Calculations on YNiGa2 [Cmmm] with r²SCAN yield a Ni–Ga nearest-neighbor distance of 2.33 Å and an Y–Ga nearest-neighbor distance of 3.09 Å.
With r²SCAN, we obtain for monoclinic CoGe [No. 12] a Co–Ge nearest-neighbor distance of 2.35 Å.